Simulation summary

Compound & Space group & Case & Method & Result \\
\hline
tetragonal MgFeIr & P4mm, no. 99 & double counting: fixed, bands: r2scan, kelvin: 600 & r2SCAN+DMFT at 600 K with a fixed double counting & magnetic ions' share of the states at the poorer edge of the gap by DMFT, taken as 0 if there is no gap or a wide band sets it 0.00 % \\
orthorhombic V$_2$Pd$_2$Pt & Immm, no. 71 & - & PBEsol+DMFT at 600 K with a fixed double counting & magnetic ions' share of the states at the poorer edge of the gap by DMFT, taken as 0 if there is no gap or a wide band sets it 0.00 % \\
tetragonal TaRh & P4/mmm, no. 123 & - & PBEsol+DMFT at 600 K with a fixed double counting & magnetic ions' share of the states at the poorer edge of the gap by DMFT, taken as 0 if there is no gap or a wide band sets it 0.00 % \\
orthorhombic CaNbV$_2$N$_5$ & Cmcm, no. 63 & double counting: fixed, bands: r2scan, kelvin: 600 & r2SCAN+DMFT at 600 K with a fixed double counting & magnetic ions' share of the states at the poorer edge of the gap by DMFT, taken as 0 if there is no gap or a wide band sets it 0.00 % \\
orthorhombic V$_5$B$_6$ & Cmmm, no. 65 & - & r2SCAN+DMFT at 600 K with a fixed double counting & magnetic ions' share of the states at the poorer edge of the gap by DMFT, taken as 0 if there is no gap or a wide band sets it 0.00 % \\
kagome Fe3Sn2 & R-3m & - & PBEsol+DMFT at 600 K with a fixed double counting & magnetic ions' share of the states at the poorer edge of the gap by DMFT, taken as 0 if there is no gap or a wide band sets it 0.00 %; mean lasting moment of the Fe atoms by DMFT 1.71 μB \\
cubic cobalt gallate & Fd-3m, no. 227 & - & PBEsol+DMFT at 600 K & magnetic ions' share of the states at the poorer edge of the gap by DMFT, taken as 0 if there is no gap or a wide band sets it 0.00 % \\
cubic Ti$_6$ZnSn & Pm-3, no. 200 & - & r2SCAN+DMFT at 600 K with a fixed double counting & magnetic ions' share of the states at the poorer edge of the gap by DMFT, taken as 0 if there is no gap or a wide band sets it 0.00 % \\
hexagonal BaSr$_2$Cu$_3$O$_6$ & P6/mmm, no. 191 & double counting: fixed, kelvin: 600 & r2SCAN+DMFT at 600 K with a fixed double counting & magnetic ions' share of the states at the poorer edge of the gap by DMFT, taken as 0 if there is no gap or a wide band sets it 0.00 % \\
tetragonal K$_2$Cu$_4$Co$_2$S$_5$ & I4/mmm, no. 139 & double counting: fixed, bands: r2scan, kelvin: 600 & r2SCAN+DMFT at 600 K with a fixed double counting & magnetic ions' share of the states at the poorer edge of the gap by DMFT, taken as 0 if there is no gap or a wide band sets it 0.00 % \\
Rb2LaNb2O7 & Cmcm & - & PBEsol+DMFT at 600 K & magnetic ions' share of the states at the poorer edge of the gap by DMFT, taken as 0 if there is no gap or a wide band sets it 0.00 % \\
TiMnRuAl & F-43m & double counting: fixed, bands: pbesol, kelvin: 600 & PBEsol+DMFT at 600 K with a fixed double counting & magnetic ions' share of the states at the poorer edge of the gap by DMFT, taken as 0 if there is no gap or a wide band sets it 0.00 % \\
orthorhombic La$_{12}$Co$_5$In & Immm, no. 71 & - & PBEsol+DMFT at 600 K with a fixed double counting & magnetic ions' share of the states at the poorer edge of the gap by DMFT, taken as 0 if there is no gap or a wide band sets it 0.00 % \\
Co21Sn2B6 & Fm-3m & double counting: fixed, bands: pbesol, kelvin: 600 & PBEsol+DMFT at 600 K with a fixed double counting & magnetic ions' share of the states at the poorer edge of the gap by DMFT, taken as 0 if there is no gap or a wide band sets it 0.00 %; mean lasting moment of the Co atoms by DMFT 0.39 μB \\
rhombohedral Fe$_6$ZnAlC$_2$ & R-3m, no. 166 & double counting: fixed, bands: r2scan, kelvin: 600 & r2SCAN+DMFT at 600 K with a fixed double counting & magnetic ions' share of the states at the poorer edge of the gap by DMFT, taken as 0 if there is no gap or a wide band sets it 0.00 % \\
MgNi2P4 & Fddd & u: 9.2, double counting: fixed, bands: r2scan, kelvin: 600 & r2SCAN+DMFT at 600 K with U = 9.2 eV and a fixed double counting & magnetic ions' share of the states at the poorer edge of the gap by DMFT, taken as 0 if there is no gap or a wide band sets it 0.00 % \\
La3Ni2B2N3 & I4/mmm & double counting: fixed, bands: pbesol, kelvin: 600 & PBEsol+DMFT at 600 K with a fixed double counting & magnetic ions' share of the states at the poorer edge of the gap by DMFT, taken as 0 if there is no gap or a wide band sets it 0.00 % \\
tetragonal Mn$_2$Sn$_3$Si$_4$ & I4/mmm, no. 139 & double counting: fixed, bands: pbesol, kelvin: 600 & PBEsol+DMFT at 600 K with a fixed double counting & magnetic ions' share of the states at the poorer edge of the gap by DMFT, taken as 0 if there is no gap or a wide band sets it 0.00 % \\
Ta3V6MnSi2 & P3m1 & double counting: fixed, bands: r2scan, kelvin: 600 & r2SCAN+DMFT at 600 K with a fixed double counting & magnetic ions' share of the states at the poorer edge of the gap by DMFT, taken as 0 if there is no gap or a wide band sets it 0.00 % \\
cubic Laves phase YCo2 & Fd-3m & double counting: fixed, bands: pbesol, kelvin: 600 & PBEsol+DMFT at 600 K with a fixed double counting & magnetic ions' share of the states at the poorer edge of the gap by DMFT, taken as 0 if there is no gap or a wide band sets it 0.00 % \\
cubic CoTi$_7$N$_8$ & Fm-3m, no. 225 & double counting: fixed, bands: pbesol, kelvin: 600 & PBEsol+DMFT at 600 K with a fixed double counting & magnetic ions' share of the states at the poorer edge of the gap by DMFT, taken as 0 if there is no gap or a wide band sets it 0.00 % \\
tetragonal TiCo$_8$ & I4/mmm, no. 139 & double counting: fixed, bands: r2scan, kelvin: 600 & r2SCAN+DMFT at 600 K with a fixed double counting & magnetic ions' share of the states at the poorer edge of the gap by DMFT, taken as 0 if there is no gap or a wide band sets it 0.00 % \\
trigonal SrMn$_2$F$_6$ & P-31m, no. 162 & - & PBEsol+DMFT at 600 K & magnetic ions' share of the states at the poorer edge of the gap by DMFT, taken as 0 if there is no gap or a wide band sets it 0.00 % \\
orthorhombic FeOsO$_4$ & P2$_1$2$_1$2, no. 18 & double counting: following, kelvin: 600 & PBEsol+DMFT at 600 K & magnetic ions' share of the states at the poorer edge of the gap by DMFT, taken as 0 if there is no gap or a wide band sets it 0.00 % \\
orthorhombic LiMnC & Pbcm, no. 57 & double counting: fixed, bands: pbesol, kelvin: 300 & PBEsol+DMFT at 300 K with a fixed double counting & magnetic ions' share of the states at the poorer edge of the gap by DMFT, taken as 0 if there is no gap or a wide band sets it 0.00 % \\
orthorhombic AcCo$_2$Ni$_3$ & Pmma, no. 51 & double counting: fixed, bands: r2scan, kelvin: 600 & r2SCAN+DMFT at 600 K with a fixed double counting & magnetic ions' share of the states at the poorer edge of the gap by DMFT, taken as 0 if there is no gap or a wide band sets it 0.00 % \\
CsTi3Bi3 & Immm & double counting: fixed, bands: pbesol, kelvin: 600 & PBEsol+DMFT at 600 K with a fixed double counting & magnetic ions' share of the states at the poorer edge of the gap by DMFT, taken as 0 if there is no gap or a wide band sets it 0.00 % \\
Ti2NbC3 & Pnma & - & PBEsol+DMFT at 600 K with a fixed double counting & magnetic ions' share of the states at the poorer edge of the gap by DMFT, taken as 0 if there is no gap or a wide band sets it 0.00 % \\
monoclinic Ba$_3$Nb$_2$Mo$_2$O$_{12}$ & C2/c, no. 15 & double counting: following, bands: r2scan, kelvin: 600 & r2SCAN+DMFT at 600 K & magnetic ions' share of the states at the poorer edge of the gap by DMFT, taken as 0 if there is no gap or a wide band sets it 0.00 % \\
cubic CaMo$_2$O$_4$ & Fd-3m, no. 227 & u: 3.5, double counting: following, bands: pbesol, kelvin: 600 & PBEsol+DMFT at 600 K with U = 3.5 eV & magnetic ions' share of the states at the poorer edge of the gap by DMFT, taken as 0 if there is no gap or a wide band sets it 83 % \\
hexagonal NbVN$_2$ & P6$_3$/mmc, no. 194 & double counting: fixed, bands: r2scan, kelvin: 600 & r2SCAN+DMFT at 600 K with a fixed double counting & magnetic ions' share of the states at the poorer edge of the gap by DMFT, taken as 0 if there is no gap or a wide band sets it 0.00 % \\
Mn3Pt5 & Cmmm & - & r2SCAN+DMFT at 600 K with a fixed double counting & magnetic ions' share of the states at the poorer edge of the gap by DMFT, taken as 0 if there is no gap or a wide band sets it 0.00 %; mean lasting moment of the Mn atoms by DMFT 3.87 μB \\